Task: estimate the PBEsol result for Ni1 Pt5 [Cmmm, no. 65] (remark: doubtful: two programs disagree under PBEsol).
Answer: extinction coefficient at 589 nm 5.015